Calculated properties

Formula	Space group	Functional	Remark	Magnetic moment per formula unit [μB]
Li4Cu3AlP4	P-43m	r²SCAN	-	0.00
KBa7Fe3GeS16	Pm	r2SCAN+rVV10	the magnetic order is undecided	3.97
TiTaMoO6	P-31c	r2SCAN+U	-	0.00
LiAsF6	R-3	r2SCAN+U	-	0.00